formula; space group; system; method; result
V2AuN; R-3m; -; r2SCAN; "V-3d N(E_F) per eV per V atom 0.67; Au-5d N(E_F) per eV per Au atom 0.11; N-2p N(E_F) per eV per N atom 0.064"
CoPt2IrTe6; P-31m; -; r²SCAN+rVV10; V/N 23.5 A^3/atom
RbScO₂; P6₃/mmc; +2% uniaxial strain along [1-100], other dimensions held; r2SCAN; "average distance from each atom to its closest neighbor 2.336 Å; min. O–1NN distance 2.166 Å; first-shell O bond distance (max.) 2.194 Å"
ordered GaP₀.₅Sb₀.₅; Cm; -; LDA; calculated band gap 0.00 eV
RaCaAs₂; P6̄m2; -; r²SCAN+rVV10; "absorptive part of the interband relative permittivity at 0.5 eV 0.50; absorptive part of the interband relative permittivity at 0.75 eV 0.59; absorptive part of the interband relative permittivity at 1 eV 0.46; absorptive part of the interband relative permittivity at 1.25 eV 0.92; absorptive part of the interband relative permittivity at 1.5 eV 0.91; absorptive part of the interband relative permittivity at 2 eV 4.3"
Co₅NiPt₄; Pmmm; -; r2SCAN; total magnetic moment per atom 1.24 μ_B/atom
CsMg₄P₃; R3̄m; (0001) surface, against: water; r²SCAN+rVV10; "depth of the valence band maximum below the vacuum level in semilocal DFT 1.45 eV; surface electron affinity χ from a semilocal functional -0.01 eV"
GaAl2As2Sb; I-4m2; -; PBEsol; "elastic tensor component C13 47.41 GPa; elastic tensor component C33 97.59 GPa; elastic tensor component C44 44.58 GPa; Poisson's ratio from the Hill-averaged bulk and shear moduli 0.265; calculated Vickers hardness (empirical relation) 5.377 GPa; aggregate compressional wave velocity V_P 5.033 km s⁻¹"
FeCo₂Ni; P4/mmm; -; r²SCAN + SOC; magnetic polarization J (spin only) 1.88 T
Mn6FeCo5; Immm; -; MACE-MPA-0 (machine-learned potential); formation energy from the elements -0.04 eV atom⁻¹
BaMn3S4; Pbcm; -; r2SCAN; "density ρ 3.52 g/cm^3; E_hull (compound itself excluded from the hull) 36 meV per atom; crystal binding energy relative to isolated atoms 4.37 eV atom⁻¹"
Cd3Hg2Zn2S7; R3m; -; PET-OMat-S (machine-learned potential); "lowest q = 0 optical phonon frequency ν_opt (minus sign if imaginary) 19.15 cm⁻¹; average lattice thermal conductivity at 300 K 1.896 W/(m·K); lattice contribution to the thermal conductivity normal to the c axis at 300 K 2.073 W/(m·K); c-axis κ_lat at 300 K 1.544 W/(m·K); average lattice thermal conductivity of the isotopically pure crystal at 300 K 1.921 W/(m·K)"